Simulation summary

crystal, symmetry, theory, cell volume [Å³], number of atoms in the cell, volume per atom [Å³]
cubic Laves phase LuAl2, Fd-3m, DFT-PBEsol, 452.7, 24, 18.86